First-principles data

r2SCAN gives t-Na3PS4 a conventional cell volume of 341.1 Å³ and a number of formula units Z of 2.